DFT results

compound  symmetry  system  functional  remark  result  observed
CsW3O9  No. 191  -  r²SCAN+rVV10, from the Fermi surface  -  direction-averaged plasma frequency 3.58 eV  -
Sc2Ir5GeB2  No. 127  -  r2SCAN meta-GGA  -  density ρ 14.20 g/cm^3; energy above the convex hull of competing phases -14 meV per atom; cohesive energy 6.84 eV atom⁻¹; D(EF) 0.24 per eV per atom  -
CaSc2S4  No. 12  temperature: 300  Boltzmann equation in PET-MAD, on a structure that the potential relaxed and DFT didn't  -  ratio of coherences' conductivity κC to total lattice thermal conductivity at 300 K (Boltzmann equation, machine-learned force field) 3 %; proportion of heat-carrying phonon scattering due to 4-phonon interactions at 300 K (Peierls-Boltzmann equation, machine-learning force field) 5 %; cutoff MFP giving half of the total lattice thermal conductivity at 300 K by the BTE with a machine-learned force field 23.7 nm  -
zincblende AlP  -  -2% isotropic strain within the (001) plane  GGA-PBE  -  volume per atom 20 Å³/atom  -
delafossite AgLuO2  No. 166  -  HSE06 hybrid DFT  -  total magnetic moment per atom 0.0 Bohr magnetons per atom  -
CsBaCrF6  No. 216  -  r²SCAN+U  the magnetic order is undecided  total magnetic moment per atom 0.3 Bohr magnetons per atom  -
In2TiS2  No. 164  -  r²SCAN+rVV10, from the optical spectrum  -  plasma frequency of the Drude term 5.82 eV  -
KH4F5  No. 88  -  r²SCAN+rVV10  -  density ρ 1.93 g/cm^3; energy above the convex hull of competing phases -1 meV per atom; cohesive energy 3.50 eV atom⁻¹  density = 1.7 g/cm³ (scheelite type, single crystal, X-ray density, single-crystal X-ray diffraction)
In2AlN3  No. 164  +1.5% shear, axes [0001] and [11-20]  GGA-PBE  -  calculated E_gap 1.2 eV  -
YNiSb  F-43m  -  GGA-PBEsol  doubtful: the gap is so narrow that the bands may be inverted  mh* (harmonic average over directions) 0.258 m₀  -
LiScSiAs  No. 129  -  PBEsol with the coupling to phonons  -  Sommerfeld coefficient 7.76 mJ/(mol K²)  -
ordered Na1.75Li0.25O  No. 215  -  r2SCAN meta-GGA  -  density ρ 2.43 g/cm^3; energy above the convex hull of competing phases 44 meV per atom; cohesive energy 3.10 eV atom⁻¹  -
BaAl2O4  No. 146  -  r2SCAN meta-GGA  -  calculated E_gap 4.6 eV  BaAl2O4 (P63): band gap = 5.8 eV (approximate)
NaTaS2  No. 194  -  r2SCAN meta-GGA  -  electronic contribution to the dielectric constant 10.12; lowest Γ-point optical vibrational wavenumber 44 cm^-1; highest Γ-point phonon frequency including LO–TO splitting 395 cm^-1  -
Ta2Si  No. 140  at a pressure of 12 GPa  DFT-LDA  -  DOS near EF (about ±0.2 eV) 0.542 states/eV per atom  -
GaMoO4  No. 12  -  r²SCAN+rVV10  -  density ρ 6.16 g/cm^3; energy above the convex hull of competing phases -10 meV per atom; cohesive energy 5.55 eV atom⁻¹  -